compound, space group, system, method, remark, magnetic moment per atom [μB per atom]
Li3NbS4, P-43m, -, r2SCAN meta-GGA, -, 0.00
(NO2)BF4, Cm, -, optB86b-vdW, -, 0.00
SrLaCuCoO5, P4mm, -, r2SCAN meta-GGA, -, 0.00
HfNiGe, F-43m, in the unit cell of TiNiGe, vdW-DF2, -, 0.00
Sr2Mg3Al, P6_3/mmc, -, r2SCAN meta-GGA, -, 0.00
BS4, I4_1/amd, -, r2SCAN+rVV10, the magnetic order is undecided, 0.15
RbPd2Sb2, C2/m, -, r2SCAN meta-GGA, -, 0.00
Cs3TaTe5, P63/m, -, r2SCAN+rVV10, -, 0.00
NO3I, P2_1, -, r2SCAN+D4, -, 0.00
RbCaBi, P4/nmm, -, r2SCAN+rVV10, -, 0.00
Co2V2O7, C2/m, -, r2SCAN+U, -, 0.00
CsIn4Br5, I4, -, r2SCAN+rVV10, -, 0.00
LaYS2, R-3m, -, DFT (PBE), -, 0.00
HgAuSF, P2_1/c, -, r2SCAN+D4, -, 0.00
Cs2RbYF6, Fm-3m, -, DFT (PBE), -, 0.00
YZnGa, P-6m2, -, DFT-LDA, -, 0.00